Computed values

Sc2SeS (P4/mmm) by LDA -> volume of the unit cell 71.18 Å³, number of formula units Z 1
HgCd3Te4 (I-42m) by r²SCAN+rVV10 -> conventional cell volume 554.6 Å³, number of formula units Z 2
HfLi2Au2Hg (Cm) by BEEF-vdW -> volume of the unit cell (Z = 2) 226.8 Å³
B20 PtAl (P2_13) by MEAM (force field) -> unit cell volume (Z = 4) 116.0 Å³
TaVMn4Ga2 (I4/mmm) by r²SCAN+rVV10 (remark: doubtful) -> unit cell volume 223.4 Å³, number of atoms in the cell 16
Mg8Mn3O11 (R-3m) by r²SCAN+U -> volume of the conventional unit cell (hexagonal axes, Z = 3) 644.2 Å³
Ni3ScF15 (R32) by r2SCAN -> volume of the unit cell (hexagonal axes) 867.5 Å³, number of atoms in the cell 57
K2Ni12As7 (P-6) by PBE -> volume of the unit cell 301.8 Å³, number of atoms in the cell 21